crystal	symmetry	case	method	remark	result
Ge<sub>2</sub>LaNi<sub>5</sub>	Immm	-	DFT (r2SCAN)	-	magnetic moment per atom 0.00 μB/atom
Ti3MoGa2C2	P3m1	-	DFT (r2SCAN)	-	theoretical bandgap 0.00 eV
Se<sub>8</sub>Ta<sub>3</sub>W	R-3m	-	PET-MAD-S 1.6 (machine-learned potential)	doubtful: it includes the strain energy of another functional's geometry	heat of formation -0.77 eV/atom
wolframite-type zinc tungstate	-	-	DFT (r2SCAN)	-	elastic stiffness C44 66.9 GPa; elastic stiffness C55 73.1 GPa; elastic stiffness C66 26.0 GPa; elastic stiffness C15 13.2 GPa; elastic stiffness C25 12.2 GPa; elastic stiffness C35 8.3 GPa
TaZn<sub>4</sub>Zr<sub>5</sub>	P4/mmm	-	r2SCAN+D3(BJ)	-	density of states within about 0.2 eV of the Fermi energy 0.649 states/eV per atom
GaLaZn	P6<sub>3</sub>/mmc	-	DFT (r2SCAN)	-	principal component of the electric field gradient at the lanthanum site 0.21 ×10²¹ V/m²; lanthanum electric field gradient (EFG) asymmetry parameter 0.00; size of the La NMR quadrupolar coupling C<sub>Q</sub> 1.05 MHz; La NQR frequency ν<sub>NQR</sub> (highest line) 0.224 MHz; principal component of the electric field gradient at the zinc site 8.94 ×10²¹ V/m²; zinc electric field gradient (EFG) asymmetry parameter 0.00
Pt3Au2Cu	P-3m1	-	EAM (force field)	-	incompressibility 205 GPa
GeNa<sub>2</sub>O<sub>6</sub>U	P4<sub>2</sub>/m	-	r2SCAN shifted to the HSE06 gap	-	ordinary refractive index at 589 nm 1.83; real part of the refractive index for E ∥ c at 589 nm 1.77
C<sub>20</sub>H<sub>22</sub>Cl<sub>2</sub>CuN<sub>2</sub>O<sub>2</sub>	P-1	-	hybrid DFT (HSE06)	-	theoretical minimum direct energy gap 2.98 eV
Ba<sub>2</sub>Nb<sub>15</sub>O<sub>32</sub>	R-3	-	hybrid DFT (HSE06)	-	size of the largest magnetic moment inside any niobium atomic sphere 0.28 μ_B
Ta2NbWC3	R3m	-	PET-OMat-S (machine-learned potential)	-	heat of formation -0.42 eV/atom
ML HfS<sub>2</sub>/Cu (111)	-	-	r2SCAN+rVV10 with HSE06 band edges	this method failed a lab check: a barrier's change between two contacts, against spectra	Schottky barrier Φ<sub>n</sub> 0.245 eV; Schottky barrier Φ<sub>p</sub> 1.81 eV
Ca<sub>5</sub>(PO<sub>4</sub>)<sub>3</sub>F (calcium fluoride phosphate)	P6<sub>3</sub>/m	-	DFT (r2SCAN)	-	root mean square atomic displacement (F, ∥ c, 298 K) 0.189 Å; rms thermal displacement of F atoms normal to the c axis at 298 K 0.095 Å
O<sub>5</sub>SeTi<sub>6</sub>	P-62m	-	DFT (r2SCAN)	-	softest optical mode frequency at q = 0 (negative if unstable) 172.1 cm-1
AgCa<sub>6</sub>Pd<sub>3</sub>	P2<sub>1</sub>/m	-	DFT (r2SCAN)	-	partial DOS of Ca 3d states at E<sub>F</sub> per eV and Ca atom 0.43; partial DOS of Pd 4d states at E<sub>F</sub> per eV and Pd atom 0.086; partial DOS of Ag 4d states at E<sub>F</sub> per eV and Ag atom 0.030
As<sub>3</sub>LiZn<sub>4</sub>	R-3m	-	r2SCAN with spin–orbit coupling	-	valence-band Δ<sub>SO</sub> 0.27 eV; energy separation of the spin-split valence bands 0.00 meV; valence-band spin-splitting coefficient α 0.00 eV Å; magnitude of the conduction-band spin splitting 0.00 meV; linear spin-splitting coefficient of the conduction band 0.00 eV Å
La4SnSb2Te	I-4m2	-	r2SCAN+rVV10	-	ε<sub>2</sub> at 3 eV excluding the intraband (Drude) term 9.9; ε<sub>2</sub> at 5 eV excluding the intraband (Drude) term 8.1
GeNi<sub>4</sub>Sb	Cmcm	-	DFT (r2SCAN)	-	average QTAIM charge of Ni -0.12 e; average QTAIM charge of Ge 0.17 e; average QTAIM charge of Sb 0.30 e
MnSb<sub>2</sub>O<sub>6</sub> (manganese antimonate)	P-31m	(0001)-oriented surface, half a layer of Mn termination above 3 O	r2SCAN+U	-	occupied surface-state energy referenced to the valence band top 0.16 eV; scalar surface stress ½ Tr f (positive if tensile) -2.1 N/m
Ti4RuIr3	Fmmm	-	DFT (r2SCAN)	-	elastic stiffness C11 392 GPa; elastic stiffness C12 182 GPa; elastic stiffness C13 137 GPa; elastic stiffness C22 342 GPa; elastic stiffness C23 179 GPa; elastic stiffness C33 414 GPa
B<sub>2</sub>GeMgO<sub>6</sub>	R-3	-	DFT (r2SCAN)	-	Fröhlich α (electrons) 2.82; binding energy of the electron polaron 254 meV; electron effective mass including polaronic renormalisation 2.1 mₑ; Fröhlich coupling constant α for holes 3.82; hole polaron binding energy 354 meV; h⁺ polaron eff. mass 6.2 mₑ
BaF<sub>5</sub>In	C2/c	-	DFT (r2SCAN)	-	mean atomic volume 19.9 Å^3/atom
Am<sub>2</sub>O<sub>6</sub>Th	P-3m1	-	DFT (r2SCAN)	-	real part ε<sub>1</sub> of the complex permittivity for 633 nm light 3.1; imaginary part of the dielectric constant at a wavelength of 633 nm 0.95
TaNbMo2	Pmmm	-1% biaxial strain in the (010) plane	DFT (r2SCAN)	-	mean atomic volume 16.5 Å^3/atom
La6NiRu2Cl3	C2/m	-	r2SCAN+rVV10	-	size of the Ru NMR quadrupolar coupling C<sub>Q</sub> 66.4 MHz; Ru NQR frequency ν<sub>NQR</sub> (highest line) 19.9 MHz
a-Hf<sub>2</sub>La<sub>2</sub>O<sub>7</sub> on Ge (001)	-	-	r2SCAN with dielectric-dependent hybrid r2SCAN band edges	a learned potential made the glass; this method failed its lab check	valence-band edge of Ge above that of Hf<sub>2</sub>La<sub>2</sub>O<sub>7</sub> 2.63 eV; CBM of Hf<sub>2</sub>La<sub>2</sub>O<sub>7</sub> above the VBM of Ge 3.35 eV
O<sub>5</sub>PbTi<sub>2</sub>	Pmmn	-	WC	-	heat of formation -2.80 eV/atom
As<sub>2</sub>CaNi<sub>2</sub>Zr	P6<sub>3</sub>/mmc	-	DFT (r2SCAN)	-	shear modulus G 53.6 GPa; elastic modulus (E) 138 GPa; Poisson ratio 0.29; mass density 6.29 g/cm^3; inverse volume compressibility 104 GPa; A^U 0.28
CoFe<sub>4</sub>	R-3m	-	DFT (r2SCAN)	-	absorption cross section per particle volume (C<sub>abs</sub>/V) for a small sphere immersed in water, 400 to 700 nm 15 μm²/μm³; absorption cross section per particle volume (C<sub>abs</sub>/V) for a small sphere immersed in water, 700 to 1350 nm 5.4 μm²/μm³
C<sub>2</sub>Ge<sub>2</sub>Hf<sub>5</sub>Sn	R3m	-	DFT-PBEsol	-	softest optical mode frequency at q = 0 (negative if unstable) -43.78 cm-1
melt-quenched amorphous Al<sub>0.25</sub>Si<sub>0.125</sub>O<sub>0.625</sub>	-	Nb<sub>Al</sub> defect, ⟨…⟩ over sites	hybrid DFT (HSE06)	this method failed its lab check; a learned potential made the glass; HSE06 spreads holes too much in silica	(+1/-1) transition level above the valence band 4.13 eV; (+1/-1) transition level below the conduction band 1.60 eV
TlAg2CrCl8	P2/m	-	r2SCAN+U+rVV10	-	b-axis hole effective mass 1.7 mₑ; hole effective mass m<sub>h</sub>* at 6° to the [101] axis 5.9 mₑ